Q: What does r2SCAN+rVV10 give for C10H14N2O4Se [P21]?
A: The heat of formation is -0.34 eV per atom.